DFT results

- MnPdNi2 (P4/mmm): DFT (LDA) unit cell volume (4 atoms) 46.16 Å³, volume per atom 11.54 Å³